Formula, Symmetry, System, Method, Remark, Result
BaAl₂Ti₂O₈, #147, hole-type charge carriers, r2SCAN with spin–orbit coupling, -, "Seebeck coefficient (1e+18 cm⁻³ doping, 900 K) 879 uV/K; Seebeck coefficient (1e+19 cm⁻³ doping, 900 K) 681 uV/K; Seebeck coefficient (1e+20 cm⁻³ doping, 900 K) 482 uV/K; Seebeck coefficient (1e+21 cm⁻³ doping, 900 K) 284 uV/K"
La₂Zr₂O₇ (lanthanum zirconium oxide), #227, n-type conduction, r2SCAN with spin–orbit coupling, -, "Seebeck coefficient (1e+18 cm⁻³ doping, 900 K) -762 uV/K; Seebeck coefficient (1e+19 cm⁻³ doping, 900 K) -564 uV/K; Seebeck coefficient (1e+20 cm⁻³ doping, 900 K) -369 uV/K; Seebeck coefficient (1e+21 cm⁻³ doping, 900 K) -190 uV/K"
LiBeBO₃, #2, hole-type charge carriers, r2SCAN with spin–orbit coupling, "The holes are so heavy that they may hop rather than move in bands, which the calculation assumes", "Seebeck coefficient (1e+18 cm⁻³ doping, 900 K) 872 uV/K; Seebeck coefficient (1e+19 cm⁻³ doping, 900 K) 674 uV/K; Seebeck coefficient (1e+20 cm⁻³ doping, 900 K) 476 uV/K; Seebeck coefficient (1e+21 cm⁻³ doping, 900 K) 277 uV/K"
Mg₃Nb₆O₁₁, #164, n-type conduction, HSE06 with spin–orbit coupling, -, "Seebeck coefficient (1e+18 cm⁻³ doping, 900 K) -644 uV/K; Seebeck coefficient (1e+19 cm⁻³ doping, 900 K) -537 uV/K; Seebeck coefficient (1e+20 cm⁻³ doping, 900 K) -340 uV/K; Seebeck coefficient (1e+21 cm⁻³ doping, 900 K) -143 uV/K"
La₂YInO₆, #14, n-type conduction, HSE06 with spin–orbit coupling, -, "Seebeck coefficient (1e+18 cm⁻³ doping, 900 K) -545 uV/K; Seebeck coefficient (1e+19 cm⁻³ doping, 900 K) -349 uV/K; Seebeck coefficient (1e+20 cm⁻³ doping, 900 K) -169 uV/K; Seebeck coefficient (1e+21 cm⁻³ doping, 900 K) -52 uV/K"
SrLa₄ON₄, #87, n-type conduction, r2SCAN with spin–orbit coupling, "The undoped crystal's own electrons and holes change the coefficient by 10 μV/K or more up to 10¹⁸ per cm³ at 600 K and up to 10¹⁹ at 900 K, and the second set's often at heavier doping and lower temperature too. Those values hang on the gap, and on giving electrons and holes the same relaxation time. r2SCAN usually makes a gap too narrow. HSE06 gives these bands a gap of 1.31 eV", "Seebeck coefficient (1e+18 cm⁻³ doping, 900 K) -286 uV/K; Seebeck coefficient (1e+19 cm⁻³ doping, 900 K) -423 uV/K; Seebeck coefficient (1e+20 cm⁻³ doping, 900 K) -265 uV/K; Seebeck coefficient (1e+21 cm⁻³ doping, 900 K) -94 uV/K"
GaAl₂P₃, #9, n-type conduction, r2SCAN with spin–orbit coupling, -, "Seebeck coefficient (1e+18 cm⁻³ doping, 900 K) -632 uV/K; Seebeck coefficient (1e+19 cm⁻³ doping, 900 K) -434 uV/K; Seebeck coefficient (1e+20 cm⁻³ doping, 900 K) -243 uV/K; Seebeck coefficient (1e+21 cm⁻³ doping, 900 K) -96 uV/K"
rock-salt lead monoselenide, #225, n-type conduction, r2SCAN with spin–orbit coupling, "The undoped crystal's own electrons and holes change the coefficient by 10 μV/K or more up to 10¹⁸ per cm³ at 300 K, up to 10¹⁹ at 600 K and up to 10¹⁹ at 900 K, and the second set's often at heavier doping and lower temperature too. Those values hang on the gap, and on giving electrons and holes the same relaxation time. r2SCAN usually makes a gap too narrow. HSE06 gives these bands a gap of 0.14 eV", "Seebeck coefficient (1e+18 cm⁻³ doping, 900 K) -11 uV/K; Seebeck coefficient (1e+19 cm⁻³ doping, 900 K) -90 uV/K; Seebeck coefficient (1e+20 cm⁻³ doping, 900 K) -146 uV/K"